DFT results

formula & space group & functional & result \\
\hline
Sb3Te4 & Cmmm & r2SCAN meta-GGA & unit cell volume 473.4 Å³; number of formula units Z 2; volume per atom 33.81 Å³ \\
ZnMnO$_{2}$F$_{2}$ & Cmmm, orthorhombic & r2SCAN+rVV10 & volume of the conventional unit cell 130.4 Å³; number of formula units Z 2; volume per atom 10.86 Å³ \\
KRbMg$_{2}$As$_{2}$ & P4mm, tetragonal & r2SCAN meta-GGA & unit cell volume (6 atoms) 166.8 Å³; volume per atom 27.80 Å³ \\
B1 yttrium(III) nitride & - & PET-OMat-S (machine-learned potential) & cell volume (Z = 4) 117.9 Å³; volume per atom 14.74 Å³ \\
LiCuMg$_{6}$O$_{8}$ & Fm$\bar{3}$m, cubic & HSE06 hybrid DFT & unit cell volume (Z = 4) 581.8 Å³ \\
RhPd$_{3}$ & I4/mmm, tetragonal & vdW-DF2 & cell volume V (Z = 2) 133.4 Å³ \\
Sn$_{2}$PbCdTe$_{4}$ & Cmmm, orthorhombic & PET-OMAD-S (machine-learned potential) & conventional cell volume (16 atoms) 486.6 Å³; volume per atom 30.41 Å³ \\
Zn$_{2}$ScPd$_{3}$ & P4/mmm, tetragonal & WC & conventional cell volume (6 atoms) 90.03 Å³ \\